DFT results

compound & space group & system & functional & electrical resistivity of a square nanowire 8 nm wide at 300 K (r2SCAN, with any SOC correction) [μΩ·cm] \\
\hline
titanium silver carbide Ti2Ag5C & No. 164 & spin-orbit: if heavy & DFT-r2SCAN & 24.3 \\